We ran DFT-r2SCAN on CrCaGe3 (P6_3/mmc) and found that its absorption of a small sphere in water (400 to 700 nm) is 8.7 μm²/μm³ and its absorption of a small sphere in water (700 to 1350 nm) is 1.9 μm²/μm³.
We ran r²SCAN+rVV10 on PdNaRbSb2 (Cmcm) and found that its absorption of a small sphere in water (400 to 700 nm) is 20 μm²/μm³ and its absorption of a small sphere in water (700 to 1350 nm) is 2.5 μm²/μm³.
When TlK2SeS (P2_1/m) is calculated with r²SCAN+rVV10, the absorption of a small sphere in water (400 to 700 nm) is 8.6 μm²/μm³ and the absorption of a small sphere in water (700 to 1350 nm) is 14 μm²/μm³.
When Pd9SrGe2 (I4_1/amd) is calculated with DFT-r2SCAN, the absorption of a small sphere in water (400 to 700 nm) is 16 μm²/μm³ and the absorption of a small sphere in water (700 to 1350 nm) is 5.1 μm²/μm³.
We ran DFT-r2SCAN on Sc8CP3S3 (R-3m) and found that its absorption of a small sphere in water (400 to 700 nm) is 12 μm²/μm³ and its absorption of a small sphere in water (700 to 1350 nm) is 16 μm²/μm³.
We ran DFT-r2SCAN on Pt4PdCo4 (I4/mmm) and found that its absorption of a small sphere in water (400 to 700 nm) is 13 μm²/μm³ and its absorption of a small sphere in water (700 to 1350 nm) is 2.6 μm²/μm³.
When Cu5NiSc6 (Cmmm) is calculated with DFT-r2SCAN, the absorption of a small sphere in water (400 to 700 nm) is 26 μm²/μm³ and the absorption of a small sphere in water (700 to 1350 nm) is 8.9 μm²/μm³.
We ran DFT-r2SCAN on LaHfNi2 (P4/mmm) and found that its absorption of a small sphere in water (400 to 700 nm) is 17 μm²/μm³ and its absorption of a small sphere in water (700 to 1350 nm) is 6.3 μm²/μm³.
When RhNiY2 (P4/mmm) is calculated with DFT-r2SCAN, the absorption of a small sphere in water (400 to 700 nm) is 22 μm²/μm³ and the absorption of a small sphere in water (700 to 1350 nm) is 6.6 μm²/μm³.
When SnIn2 (Fm-3m) is calculated with DFT-r2SCAN, the absorption of a small sphere in water (400 to 700 nm) is 9.7 μm²/μm³ and the absorption of a small sphere in water (700 to 1350 nm) is 2.3 μm²/μm³.
We ran DFT-r2SCAN on Au2AgPd (P4/mmm) and found that its absorption of a small sphere in water (400 to 700 nm) is 23 μm²/μm³ and its absorption of a small sphere in water (700 to 1350 nm) is 4.9 μm²/μm³.
When Ga6RhBa (P4/mmm) is calculated with DFT-r2SCAN, the absorption of a small sphere in water (400 to 700 nm) is 17 μm²/μm³ and the absorption of a small sphere in water (700 to 1350 nm) is 4.9 μm²/μm³.